Computed values

Q: What does r²SCAN+rVV10 give for a neutral nitrogen monovacancy (VN) in tetragonal InCaN [P4/nmm, No. 129] (N-rich)?
A: The formation energy is 0.6 eV.

Task: estimate the SevenNet-l3i5 (machine-learned potential) result for neutral zirconium on the hafnium site (ZrHf) (site 1 of 2) in monoclinic ordered Zr₀.₂₅Hf₀.₇₅O₂ [P2/m, No. 10] (24-atom cell, from the pure elements).
Answer: formation energy 0.7 eV

Q: What does DFT (r2SCAN) give for a neutral oxygen monovacancy (VO) (next to 4 Mg and 2 Zn) in monoclinic ordered Mg₀.₅Zn₀.₅O [C2/m, No. 12] (24-atom cell, from the pure elements)?
A: The formation energy is 6.1 eV.

Q: What does DFT (PBE) give for a neutral nitrogen monovacancy (VN) (site 7 of 8) in monoclinic ScB₇N₈ [Cm, No. 8] (48-atom cell, from the pure elements) (remark: doubtful: it includes the strain energy of another functional's geometry)?
A: The formation energy is 8.0 eV.

Q: What does r²SCAN+rVV10 give for a neutral Cl vacancy in KTl2InCl4 [Imm2] (Cl-rich)?
A: The formation energy is 3.7 eV.

Task: estimate the PBE+D3(BJ) result for a neutral native tellurium interstitial (Teᵢ) in rhombohedral NiPtTe₂ [R3m, No. 160] (28-atom cell, from the pure elements).
Answer: formation energy 0.9 eV

Q: What does DFT (PBE) give for a neutral oxygen monovacancy (VO) (next to 1 Ir and 2 Rh) in orthorhombic IrRhO₄ [Cmmm, No. 65] (24-atom cell, from the pure elements)?
A: The formation energy is 3.1 eV.

Task: estimate the DFT (PBE) result for a neutral Bi vacancy (site 3 of 4) in CsBi [P21/c] (32-atom cell, Cs-rich).
Answer: formation energy 0.1 eV

Q: What does MACE-MPA-0 (machine-learned potential) give for a neutral sodium monovacancy (VNa) in tetragonal AuNa₂ [I4/mcm, No. 140] (24-atom cell, Na-rich)?
A: The formation energy is 0.6 eV.